* Be4HgTeSe3 (Cm): DFT (r2SCAN) magnetic moment 0.00 μB/formula unit
* FeCaGe2O6 (C2/c): DFT (r2SCAN) (remark: other calculations of this phase find no net moment) magnetic moment 4.00 μB/formula unit
* Co17Y2C (C2/m): DFT-PBE magnetic moment 23.32 μB/formula unit
* cubic perovskite rubidium germanium triiodide: r2SCAN+rVV10 magnetic moment 0.00 μB/formula unit
* Cd4CaAs3 (R-3m): DFT (r2SCAN) magnetic moment 0.00 μB/formula unit
* Ru2La3Si3 (Cmcm): DFT (r2SCAN) magnetic moment 0.00 μB/formula unit
* S4O11 (P1): r2SCAN+rVV10 magnetic moment 0.00 μB/formula unit
* VRb4O4 (P-1): DFT (r2SCAN) (remark: another spin order may be lower) magnetic moment 1.00 μB/formula unit
* L12 triiron aluminide: HSE03 magnetic moment 8.32 μB/formula unit
* PtCoO3 (Cmmm): DFT (r2SCAN) magnetic moment 1.98 μB/formula unit
* Y3Co11B4 (P6/mmm): DFT (r2SCAN) magnetic moment 10.39 μB/formula unit
* Si2TeS (Pmc21): DFT (r2SCAN) magnetic moment 0.00 μB/formula unit
* Y5Mg4Hf (P4/mmm): DFT (r2SCAN) magnetic moment 0.74 μB/formula unit
* CuPtK (Imma): r2SCAN+rVV10 magnetic moment 0.00 μB/formula unit
* Hf9S (P-6m2): r2SCAN+rVV10 magnetic moment 0.00 μB/formula unit
* RbSrCO3F (P-6m2): DFT (r2SCAN) magnetic moment 0.00 μB/formula unit